Y2Fe2Al (P4/mbm, #127) / r²SCAN / CIELAB lightness L*: 79 / CIELAB a*: 1 / CIELAB b* (+ yellow, − blue): 1 / chroma (C*ab): 1
Ca4Y3ScSe8 (R-3m) / r²SCAN / CIELAB lightness L*: 34 / CIELAB a*: 23 / CIELAB b* (+ yellow, − blue): -5 / chroma (C*ab): 24
CaPd4GaSn2 (R-3m) / r²SCAN / CIELAB lightness L*: 79 / CIELAB a*: 2 / CIELAB b* (+ yellow, − blue): 12 / chroma (C*ab): 12
MgPt2Zn3Si2 (P3m1, #156) / r²SCAN / CIELAB lightness L*: 75 / CIELAB a*: -1 / CIELAB b* (+ yellow, − blue): -6 / chroma (C*ab): 6
GaHf3N2 (P6_3/mmc, #194) / r²SCAN / CIELAB lightness L*: 83 / CIELAB a*: -5 / CIELAB b* (+ yellow, − blue): 4 / chroma (C*ab): 6
Sc4AsP2Se (P2/m, #10) / r²SCAN / CIELAB lightness L*: 66 / CIELAB a*: -1 / CIELAB b* (+ yellow, − blue): -2 / chroma (C*ab): 2
AgBiO(AsO4) (C2/c) / r²SCAN / CIELAB lightness L*: 40 / CIELAB a*: 2 / CIELAB b* (+ yellow, − blue): -4 / chroma (C*ab): 4
MoPt3Zn2 (P4/mmm) / r²SCAN / CIELAB lightness L*: 83 / CIELAB a*: -3 / CIELAB b* (+ yellow, − blue): 4 / chroma (C*ab): 5
LaZn11 (I4_1/amd, #141) / r²SCAN / CIELAB lightness L*: 87 / CIELAB a*: -1 / CIELAB b* (+ yellow, − blue): 2 / chroma (C*ab): 2
La5Cu4Ag (P4/mmm, #123) / r²SCAN / CIELAB lightness L*: 77 / CIELAB a*: -2 / CIELAB b* (+ yellow, − blue): -1 / chroma (C*ab): 2
Heusler Ni2NbGa (Fm-3m) / r²SCAN / CIELAB lightness L*: 75 / CIELAB a*: -1 / CIELAB b* (+ yellow, − blue): 0.00 / chroma (C*ab): 1
Ca2Ni3PtSn4 (P-4m2, #115) / r²SCAN / CIELAB lightness L*: 78 / CIELAB a*: 3 / CIELAB b* (+ yellow, − blue): 10 / chroma (C*ab): 11
Ba2RhAuGe (P4/nmm, #129) / r²SCAN / CIELAB lightness L*: 71 / CIELAB a*: 4 / CIELAB b* (+ yellow, − blue): 5 / chroma (C*ab): 7
SrRhGa4 (Cmcm, #63) / r²SCAN / CIELAB lightness L*: 85 / CIELAB a*: 1 / CIELAB b* (+ yellow, − blue): 4 / chroma (C*ab): 5
Zr6CuSb2 (P-62m, #189) / r²SCAN / CIELAB lightness L*: 77 / CIELAB a*: -1 / CIELAB b* (+ yellow, − blue): 5 / chroma (C*ab): 5
Hf3Zn2Al (P4/mmm, #123) / r²SCAN / CIELAB lightness L*: 78 / CIELAB a*: 1 / CIELAB b* (+ yellow, − blue): 2 / chroma (C*ab): 2
LaPdTl (P-62m) / r²SCAN / CIELAB lightness L*: 77 / CIELAB a*: 1 / CIELAB b* (+ yellow, − blue): 9 / chroma (C*ab): 9
CrNi6Cu (P4/mmm) / r²SCAN / CIELAB lightness L*: 87 / CIELAB a*: 0.00 / CIELAB b* (+ yellow, − blue): 3 / chroma (C*ab): 3
SrCu2In3 (Cmcm, #63) / r²SCAN / CIELAB lightness L*: 83 / CIELAB a*: -1 / CIELAB b* (+ yellow, − blue): -1 / chroma (C*ab): 2
AgZn5Al6 (Cmmm, #65) / r²SCAN / CIELAB lightness L*: 90 / CIELAB a*: 2 / CIELAB b* (+ yellow, − blue): -5 / chroma (C*ab): 5
W2NiB2 (Immm) / r²SCAN / CIELAB lightness L*: 78 / CIELAB a*: -2 / CIELAB b* (+ yellow, − blue): 4 / chroma (C*ab): 5
K2Mg5In3 (I4/mmm, #139) / r²SCAN / CIELAB lightness L*: 83 / CIELAB a*: 6 / CIELAB b* (+ yellow, − blue): -10 / chroma (C*ab): 11
Ca4Ga2Sn5 (P2/m) / r²SCAN / CIELAB lightness L*: 78 / CIELAB a*: -1 / CIELAB b* (+ yellow, − blue): 3 / chroma (C*ab): 3
Y4PSe3 (I4/mmm, #139) / r²SCAN / CIELAB lightness L*: 56 / CIELAB a*: 40 / CIELAB b* (+ yellow, − blue): 26 / chroma (C*ab): 48